Calculated properties

C₁₈H₁₈CuN₈O₁₆ (P1̄)
functional: r2SCAN+rVV10
theoretical min. direct gap: 1.90 eV

Mo2Pd5Ir (Amm2)
functional: HSE06
lowest zone-center optical phonon frequency (negative if imaginary): 48.37 cm^-1

VWMo (C2/m)
functional: r²SCAN
ε2^inter(0.5 eV): 56
ε2^inter(0.75 eV): 47
ε2^inter(1 eV): 40
ε2^inter(1.25 eV): 38
ε2^inter(1.5 eV): 31
ε2^inter(2 eV): 25

CuInSeS (Cc), at 300 K
functional: r²SCAN
lattice thermal conductivity (κl) along [100]: 6.6 W m-1 K-1
κL,b: 6.0 W m-1 K-1
κL,c: 7.2 W m-1 K-1

FeSb4O12 (P1)
functional: r2SCAN+U
elastic shear modulus: 77.0 GPa
elastic modulus: 190 GPa
Poisson's ratio ν: 0.23
ρ: 5.93 g/cc
K: 116 GPa
AU: 0.77

WCrB₂ (I4̄m2)
functional: r²SCAN
density of states at the Fermi energy including spin-orbit interaction: 0.27 per eV per atom
cohesive energy including spin-orbit coupling: 6.26 eV/atom

Mg₂SeS (R3̄m), Cl incorporated on the S sublattice
functional: r2SCAN with HSE06 band edges
(+/0) level relative to the valence band maximum: 2.88 eV
(+/0) level's depth below the conduction band minimum: 0.02 eV

CoZn3 (I4/mmm)
functional: r²SCAN
ρ: 8.33 g/cc
formation energy ΔEcp relative to the most competing phases: 34 meV per atom
E_coh per atom: 2.32 eV/atom
DOS at EF: 0.13 per eV per atom

HfTiO₄(010) surface (P1̄), outermost layer O, subsurface O and Ti, from the bulk band edges
functional: HSE06
valence band maximum below the vacuum level: 8.69 eV

SrMg₂La (Fm3̄m)
functional: r²SCAN
elastic constant C44: 27.22 GPa
Poisson's ratio (Hill): 0.238
polycrystalline longitudinal sound velocity: 3.846 km/s
polycrystalline transverse sound velocity: 2.256 km/s
θD^el: 229.9 K

monoclinic HfO₂ (P2₁/c), Zr-O pair (Zr_Hf–Oᵢ)
functional: PBE0
complex binding energy (Zr_Hf× + Oᵢ•• → (Zr_Hf–Oᵢ)••, positive means attraction): 0.04 eV
complex binding energy (Zr_Hf× + Oᵢ× → (Zr_Hf–Oᵢ)×, positive means attraction): 0.06 eV
complex binding energy (Zr_Hf× + Oᵢ′′ → (Zr_Hf–Oᵢ)′′, positive means attraction): 0.07 eV

Mg₃Fe₂PdO₄(BO₃)₂ (Pbam)
functional: r2SCAN+U
elastic shear modulus: 79 GPa
elastic modulus: 204 GPa